First-principles data

SrPb2PtO6 (space group P2_1/c) was studied in r²SCAN, where its DOS at the Fermi level (SOC included) equals 0.18 per eV per atom.

Within r²SCAN, Ni3Pt4Cu (space group Pmma) is found to have a DOS at the Fermi level (SOC included) of 0.89 per eV per atom and a cohesive energy per atom with spin-orbit coupling (SOC) of 4.87 eV per atom.

TaV2Pt (space group P4_2/mmc) was studied in r²SCAN, where its DOS at the Fermi level (SOC included) equals 0.87 per eV per atom and its cohesive energy per atom with spin-orbit coupling (SOC) equals 5.93 eV per atom.

Pd3Au2In2 (space group R-3m) was studied in r²SCAN, where its DOS at the Fermi level (SOC included) equals 0.32 per eV per atom.

YbPtZn (space group Pnma) was studied in r²SCAN, where its DOS at the Fermi level (SOC included) equals 1.42 per eV per atom.

Within r²SCAN, Ca8Pt2Ga (space group C2/m) is found to have a DOS at the Fermi level (SOC included) of 0.61 per eV per atom.

Within r²SCAN, Ag2Au4Zn5 (space group C2/m) is found to have a DOS at the Fermi level (SOC included) of 0.27 per eV per atom.

Within r²SCAN, BaAuSn2 (space group C2/c) is found to have a DOS at the Fermi level (SOC included) of 0.36 per eV per atom.

Sr3Au4Sb2 (space group C2/m) was studied in r2SCAN+rVV10, where its DOS at the Fermi level (SOC included) equals 0.24 per eV per atom.

In6GaSn5 (space group Immm) was studied in r²SCAN, where its DOS at the Fermi level (SOC included) equals 0.40 per eV per atom.

Within r²SCAN, La2FeIr3As4 (space group P-4m2) is found to have a DOS at the Fermi level (SOC included) of 0.45 per eV per atom.

Ca2Ir2Ga (space group Immm) was studied in r²SCAN, where its DOS at the Fermi level (SOC included) equals 0.48 per eV per atom.

Within r2SCAN+rVV10, Ti2AsTe6 (space group C2/m) is found to have a DOS at the Fermi level (SOC included) of 0.33 per eV per atom.

Y2Ir5InB2 (space group P4/mbm) was studied in r²SCAN, where its DOS at the Fermi level (SOC included) equals 0.23 per eV per atom.

Within r²SCAN, Cu5Au6As (space group Immm) is found to have a DOS at the Fermi level (SOC included) of 0.29 per eV per atom.

Ag4Au7Zn (space group P-1) was studied in r²SCAN, where its DOS at the Fermi level (SOC included) equals 0.28 per eV per atom.

Ni7As2Te (space group I4/mmm) was studied in r²SCAN, where its DOS at the Fermi level (SOC included) equals 0.65 per eV per atom.

TbPtGa (space group Pnma) was studied in r²SCAN, where its DOS at the Fermi level (SOC included) equals 0.46 per eV per atom.

YRhPt2Ge2 (space group P-3m1) was studied in r²SCAN, where its DOS at the Fermi level (SOC included) equals 0.41 per eV per atom.

Within r²SCAN, Ca3Au3Zn8 (space group Immm) is found to have a DOS at the Fermi level (SOC included) of 0.41 per eV per atom.

Within r²SCAN, Ba3Pt8Sn (space group R3m) is found to have a DOS at the Fermi level (SOC included) of 0.47 per eV per atom.

Within r²SCAN, TaFeIrAl (space group F-43m) is found to have a DOS at the Fermi level (SOC included) of 0.28 per eV per atom and a cohesive energy per atom with spin-orbit coupling (SOC) of 6.15 eV per atom.

Within r²SCAN, Ca6Pd3Pt (space group P2_1/m) is found to have a DOS at the Fermi level (SOC included) of 0.41 per eV per atom.

Within r2SCAN+rVV10, Y3RuI3 (space group P2_1/m) is found to have a DOS at the Fermi level (SOC included) of 0.27 per eV per atom.

Within r²SCAN, EuAmZr2O7 (space group Imma) is found to have a DOS at the Fermi level (SOC included) of 0.60 per eV per atom.

Within r²SCAN, YIr2Al2 (space group P4/nmm) is found to have a DOS at the Fermi level (SOC included) of 0.44 per eV per atom and a cohesive energy per atom with spin-orbit coupling (SOC) of 5.78 eV per atom.

Within r²SCAN, La2VIr3Ge4 (space group P-4m2) is found to have a DOS at the Fermi level (SOC included) of 0.59 per eV per atom.

Mg3Ir2Ag (space group P4/mmm) was studied in r²SCAN, where its DOS at the Fermi level (SOC included) equals 0.30 per eV per atom.

Cu6Au3Ga (space group P2_1/m) was studied in r²SCAN, where its DOS at the Fermi level (SOC included) equals 0.29 per eV per atom.

Within r²SCAN, Ca6GaSn2 (space group P-62m) is found to have a DOS at the Fermi level (SOC included) of 0.30 per eV per atom.

LaHfNi2Al4 (space group Amm2) was studied in r²SCAN, where its DOS at the Fermi level (SOC included) equals 0.40 per eV per atom and its cohesive energy per atom with spin-orbit coupling (SOC) equals 4.70 eV per atom.

Within r²SCAN, Zr5SbP2 (space group I4/mcm) is found to have a DOS at the Fermi level (SOC included) of 0.45 per eV per atom.